First-principles data

With PBEsol, harmonic, we obtain for TiBeB (Imma) a ratio of upper to lower edge frequency of the lowest phonon band gap (PBEsol, 1 if no gap) of 1, a ZPE (PBEsol) of 88.1 meV atom⁻¹ and a vibrational contribution to the entropy at T = 298 K from DFT-PBEsol of 36.9 J/(mol K).
With PBEsol, harmonic, we obtain for CsK₂Zn₃As₃ (P6̄2m) (element: K) a ratio of upper to lower edge frequency of the lowest phonon band gap (PBEsol, 1 if no gap) of 1.04, a ZPE (PBEsol) of 22.9 meV atom⁻¹, a vibrational contribution to the entropy at T = 298 K from DFT-PBEsol of 377.1 J/(mol K), an average K vibrational frequency (PBEsol) of 94 cm-1, a mean force constant of K (PBEsol) of 21 N/m and a PBEsol rms displacement of K along one axis at 0 K of 0.0692 Å.
With PBEsol, harmonic, we obtain for NaTlI₂ (I4/mcm) (element: Tl) a ratio of upper to lower edge frequency of the lowest phonon band gap (PBEsol, 1 if no gap) of 1.47, a ZPE (PBEsol) of 12.5 meV atom⁻¹, a vibrational contribution to the entropy at T = 298 K from DFT-PBEsol of 234.0 J/(mol K), a PBEsol harmonic phonon heat capacity C_V at 298 K of 98.4 J/(mol K) and an average Tl vibrational frequency (PBEsol) of 33 cm-1.
Calculations on Cs₃Al₂F₉ (R3m) with PBEsol, harmonic yield a ratio of upper to lower edge frequency of the lowest phonon band gap (PBEsol, 1 if no gap) of 1.18, a ZPE (PBEsol) of 48.4 meV atom⁻¹, a vibrational contribution to the entropy at T = 298 K from DFT-PBEsol of 431 J/(mol K) and a PBEsol harmonic phonon heat capacity C_V at 298 K of 294 J/(mol K).
Calculations on Ca₃NF₃ (Pm3̄m) with PBEsol, harmonic yield a ratio of upper to lower edge frequency of the lowest phonon band gap (PBEsol, 1 if no gap) of 1, a ZPE (PBEsol) of 46.0 meV atom⁻¹, a vibrational contribution to the entropy at T = 298 K from DFT-PBEsol of 171.5 J/(mol K) and a PBEsol harmonic phonon heat capacity C_V at 298 K of 153.3 J/(mol K).
Calculations on BaAlGe (P6₃/mmc) with PBEsol, harmonic yield a ratio of upper to lower edge frequency of the lowest phonon band gap (PBEsol, 1 if no gap) of 1.58, a ZPE (PBEsol) of 27.3 meV atom⁻¹ and a vibrational contribution to the entropy at T = 298 K from DFT-PBEsol of 118.8 J/(mol K).
Calculations on WMo₇N₁₂ (Cm) with PBEsol, harmonic yield a ratio of upper to lower edge frequency of the lowest phonon band gap (PBEsol, 1 if no gap) of 1.29, a ZPE (PBEsol) of 89.7 meV atom⁻¹ and a vibrational contribution to the entropy at T = 298 K from DFT-PBEsol of 250 J/(mol K).
With PBEsol, harmonic, we obtain for SrCo₂Al₉ (P6/mmm) (element: Al) a ratio of upper to lower edge frequency of the lowest phonon band gap (PBEsol, 1 if no gap) of 1.3, a ZPE (PBEsol) of 45.0 meV atom⁻¹, a vibrational contribution to the entropy at T = 298 K from DFT-PBEsol of 302 J/(mol K), an average Al vibrational frequency (PBEsol) of 261 cm-1, a mean force constant of Al (PBEsol) of 122 N/m and a PBEsol rms displacement of Al along one axis at 0 K of 0.0528 Å.